r2SCAN meta-GGA predicts that Nb3Mo3AlSn (space group R3) has a unit cell volume (hexagonal axes, 24 atoms) of 405.4 Å³.

r²SCAN+rVV10 gives HfTeS (space group P3m1) a unit cell volume of 79.65 Å³ and a number of formula units Z of 1.

DFT (PBEsol) predicts that Ti3AsN (space group P63/mmc) has a cell volume of 133.5 Å³ and a number of atoms in the cell of 10.

PET-MAD-S 1.6 (machine-learned potential) gives PbTaSi2C2Ge2 (space group P2) a unit cell volume of 144.6 Å³ and a number of formula units Z of 1.